DFT results

We ran DFT (r2SCAN) on a (111)-oriented surface of cubic manganese mononitride (space group F-43m) (terminated by Mn over N) and found that its work function is 3.42 eV.
When the (110) surface of Ti2Nb2CN3 (space group P4/mmm) (6.5 Å film) is calculated with DFT (PBEsol), the work function is 3.03 eV.
We ran DFT (r2SCAN) on a (110)-oriented surface of tetragonal GaCo4Mn3 (space group I4/mmm) (terminated by Mn3Ga over 4 Co) and found that its work function is 3.84 eV.
When a (10-10)-oriented surface of rhombohedral Mo4Nb3 (space group R-3m) is calculated with DFT (r2SCAN), the work function is 3.89 eV.
We ran DFT (r2SCAN) on a (20-1)-oriented surface of monoclinic Cu3AsSe3S (space group Cm) (terminated by Cu over AsSe2) and found that its work function is 5.52 eV.
When a (100)-oriented surface of orthorhombic IrScGe (space group Pnma) (terminated by Sc over Ir) is calculated with DFT (r2SCAN), the work function is 2.89 eV.
We ran DFT (LDA) on the (001) surface of Ti2Ta (space group I4/mmm) and found that its work function is 3.52 eV.
When a (112)-oriented surface of tetragonal FeNi4S4 (space group I-42m) (terminated by 4 Ni over 4 S) is calculated with DFT (r2SCAN), the work function is 5.18 eV.
We ran hybrid DFT (HSE06) on a (001)-oriented surface of tetragonal AuTi2 (space group I4/mmm) (22.3 Å thick film) and found that its work function is 4.24 eV.
We ran DFT (r2SCAN) on the (0001) surface of Hf3Hg4C2 (space group P-3m1) and found that its work function is 4.36 eV.
We ran DFT (r2SCAN) on a (001)-oriented surface of monoclinic Ni3Sr4C5 (space group C2/m) (non-spin-polarized) and found that its work function is 1.29 eV.
We ran r2SCAN+rVV10 on a (114)-oriented surface of tetragonal BiLa2 (space group I4/mmm) and found that its work function is 2.91 eV.